DFT results

We ran r²SCAN on Cu3(PO4)2 in P-1 (calculated at 600 K) and found that its median free path (heat carriers) is 5.7 nm, its median speed (heat carriers) is 2.9 km/s and its median lifetime (heat carriers) is 2.3 ps. When CdAs2O6 in P-31m (at 300 K) is calculated with r²SCAN, the median free path (heat carriers) is 24 nm, the median speed (heat carriers) is 3.2 km/s and the median lifetime (heat carriers) is 8.9 ps. When CuCd2(PO4)2 in P-1 (calculated at 300 K) is calculated with r²SCAN, the median free path (heat carriers) is 32 nm, the median speed (heat carriers) is 2.4 km/s and the median lifetime (heat carriers) is 11 ps. We ran r²SCAN on BaEu2ZnO5 in Pnma (calculated at 300 K) and found that its median free path (heat carriers) is 24 nm, its median speed (heat carriers) is 2.5 km/s and its median lifetime (heat carriers) is 8.8 ps. We ran r²SCAN on Zr2Pt2InSb in I-42d (calculated at 600 K) and found that its median free path (heat carriers) is 34 nm, its median speed (heat carriers) is 2.3 km/s and its median lifetime (heat carriers) is 14 ps. When Cu2NiSiO5 in C2/m (calculated at 600 K) is calculated with r2SCAN+U, the median free path (heat carriers) is 23 nm, the median speed (heat carriers) is 3.4 km/s and the median lifetime (heat carriers) is 5.8 ps. When Ba2CdBr6 in P21/c (at 300 K) is calculated with r2SCAN+rVV10, the median free path (heat carriers) is 17 nm, the median speed (heat carriers) is 1.4 km/s and the median lifetime (heat carriers) is 11 ps. When TaPt3 in Pmmn (at 300 K) is calculated with r²SCAN, the median free path (heat carriers) is 12 nm, the median speed (heat carriers) is 1.6 km/s and the median lifetime (heat carriers) is 9.8 ps. When Ba2FeSbS5 in Pnma (at 300 K) is calculated with r2SCAN+rVV10, the median free path (heat carriers) is 30 nm, the median speed (heat carriers) is 2.0 km/s and the median lifetime (heat carriers) is 15 ps. We ran r2SCAN+U on Y2MnPdO6 in P21/c (calculated at 600 K) and found that its median free path (heat carriers) is 13 nm, its median speed (heat carriers) is 3.1 km/s and its median lifetime (heat carriers) is 3.5 ps. We ran r2SCAN+U on MgNi2O3 in Immm (at 600 K) and found that its median free path (heat carriers) is 94 nm, its median speed (heat carriers) is 4.3 km/s and its median lifetime (heat carriers) is 20 ps. We ran r2SCAN+rVV10 on ZnSnSbP in I212121 (at 600 K) and found that its median free path (heat carriers) is 84 nm, its median speed (heat carriers) is 2.1 km/s and its median lifetime (heat carriers) is 34 ps.